{"compound": "Na2BaPbBr6", "space_group": "R3", "method": "r2SCAN+rVV10", "conventional cell volume (hexagonal axes, 30 atoms) [Å³]": 1006, "volume per atom [Å³]": 33.52}